Simulation summary

r²SCAN predicts that Ba3BiN (Pm-3m) has a net magnetic moment of 0.00 μB/formula unit. r²SCAN+rVV10 gives NaSiSe2 (#13) a total magnetic moment of 0.00 μB per formula unit. r²SCAN predicts that Y2Ru5B4 (Fmmm) has a magnetic moment of 0.00 μB/formula unit. r²SCANh predicts that AlFeNa2O4 (#76) has a total magnetic moment of 0.00 μB/formula unit. r²SCAN gives Mo4Al17S32 (#115) (remark: the magnetic order is undecided) a net magnetic moment of 1.00 μB per formula unit. v2-sregTM gives MnPd2Sn (Fm-3m) a magnetic moment of 4.16 μB per formula unit. r²SCAN+rVV10 predicts that beta-Li3PO4 has a total spin moment of 0.00 μB per formula unit. r²SCAN predicts that MoO2 (#88) has a net moment of 0.00 μB/formula unit. TM gives Zn3Cu2Mn3 (#71) (remark: another spin order may be lower) a net magnetic moment of 10.52 μB/formula unit. r²SCAN predicts that RuLiF6 (#148) has a total magnetic moment per formula unit of 0.00 μB. r²SCAN gives Ti4GeB4N (P63/mmc) a total magnetic moment of 0.00 μB per formula unit. r²SCAN gives CrHg3O6 (#152) a magnetic moment of 0.00 μB/formula unit. GGA-PBEsol gives Ag3MnS4 (#121) a total magnetic moment per formula unit of 2.00 Bohr magnetons. r²SCAN gives NaCaYF6 (Imm2) a magnetic moment of 0.00 μB per formula unit. HSE06 predicts that Ni5AgPtFe (#123) (remark: another spin order may be lower) has a total magnetic moment per formula unit of 7.88 Bohr magnetons. GGA-PBEsol predicts that Pt3CoFe2 (#10) (remark: another spin order may be lower) has a total spin moment of 8.79 μB/formula unit. r²SCAN predicts that Zn4Mn2MgO7 (#160) (remark: not the ground state) has a net magnetic moment of 9.99 μB/formula unit. r²SCAN+rVV10 gives Zn2Lu (#74) a magnetic moment per formula unit of 0.00 μB. HSE06 predicts that CoPt6Ni (P4/mmm) has a magnetic moment of 4.20 μB per formula unit. r²SCAN+rVV10 predicts that GaTlAs2 (#122) has a total spin moment of 0.00 μB per formula unit. r²SCAN predicts that Li7SbTe2 (Imm2) has a total spin moment per formula unit of 0.00 μB. r²SCAN+U+rVV10 gives Mn4CsCl9 (#88) a total magnetic moment of 0.00 μB per formula unit. r²SCAN predicts that UAg2F6 (#189) (remark: another spin order may be lower) has a net moment of 2.00 μB/formula unit. r²SCAN gives CrMn2Na3Se6 (#12) a magnetic moment of 11.00 μB per formula unit. r²SCAN+D4 predicts that TaOF3 (#217) has a total spin moment of 0.00 μB/formula unit. r²SCAN predicts that AlMo2W (#225) has a magnetic moment per formula unit of 0.00 μB. r²SCAN+U predicts that Cs2TlPuBr6 (Pmmn) has a net moment of 5.0 μB/formula unit. r²SCAN gives EuIn2Ir4Ge4 (I-42m) (remark: other calculations of this phase find no net moment) a magnetic moment of 6.97 μB/formula unit. r²SCAN predicts that Co4Zr3Hf3 (#38) has a magnetic moment of 0.28 μB/formula unit. r²SCAN gives 2H-CuFeO2 (P63/mmc) a total spin moment per formula unit of 0.00 μB. r²SCAN gives Co8H3 (#55) a total magnetic moment per formula unit of 13.50 Bohr magnetons. GGA-PBEsol gives CaRh2O6 (P-31m) (remark: other calculations of this phase find no net moment) a total spin moment of 1.91 μB/formula unit.